Simulation summary

formula	space group	method	remark	result
Au2Ag2Ga	P4/mbm, no. 127	GGA-PBEsol	-	unit cell volume 179.3 Å³; number of formula units Z 2; volume per atom 17.93 Å³
LaCoSi2	Cmcm, no. 63	r²SCAN	doubtful	unit cell volume 288.6 Å³; number of atoms in the cell 16
HgZnSSe	P2221, no. 17	GGA-PBEsol	-	unit cell volume 189.5 Å³; number of formula units Z 2
RbPrSe2	R-3m	MACE-MPA-0 (machine-learned potential)	-	unit cell volume (hexagonal axes) 407.6 Å³; number of atoms in the cell 12
Al4GaN3As2	P1, no. 1	PET-OMat-S+D3(BJ) (machine-learned potential)	-	unit cell volume 144.9 Å³; number of atoms in the cell 10
PbSiBi2	R3m, no. 160	rVV10	-	unit cell volume (hexagonal axes) 421.0 Å³; number of atoms in the cell 12
CaYCd2	Fm-3m, no. 225	r²SCAN	-	unit cell volume 425.6 Å³; number of formula units Z 4
Ni3AgCu2Al2	Pmmm, no. 47	EAM (force field)	-	unit cell volume (Z = 1) 109.6 Å³
HfGeO4	Cm, no. 8	MACE-MPA-0 (machine-learned potential)	-	unit cell volume (24 atoms) 315.1 Å³
Ta4NbGe	Amm2, no. 38	PET-OMat-S (machine-learned potential)	-	unit cell volume 212.9 Å³; number of formula units Z 2
YScAlN3	I4mm, no. 107	MACE-MPA-0 (machine-learned potential)	-	unit cell volume 144.3 Å³; number of formula units Z 2; volume per atom 12.02 Å³
HfCuSn	P63mc, no. 186	r²SCAN	-	unit cell volume 109.8 Å³; number of atoms in the cell 6